Calculated properties

Crystal  Space group  Theory  Result
LaInZnSn  Pmmm  LDA  volume of the conventional unit cell 95.11 Å³; number of formula units Z 1
Cu3NiO6  Cmmm  r2SCAN  volume of the conventional unit cell 194.4 Å³; number of formula units Z 2; volume per atom 9.720 Å³
HgZnBeTe₃  C222₁, No. 20  r²SCAN+rVV10  volume of the conventional unit cell 668.6 Å³; number of formula units Z 4
NiAs-type magnesium selenide  -  WC  volume of the conventional unit cell 83.64 Å³; number of atoms in the cell 4; volume per atom 20.91 Å³
CaAuMgSi₂  I-4m2, No. 119  LDA  volume of the conventional unit cell 184.8 Å³; number of atoms in the cell 10
InSiPS  P6₃mc, No. 186  r²SCAN+rVV10  volume of the conventional unit cell 186.3 Å³; number of atoms in the cell 8
Ag2CdGeTe4  I-42m  HSE06  volume of the conventional unit cell 518.3 Å³; number of formula units Z 2
Sr2MgIr2  C2/c  r2SCAN  volume of the conventional unit cell (Z = 4) 486.0 Å³; volume per atom 24.30 Å³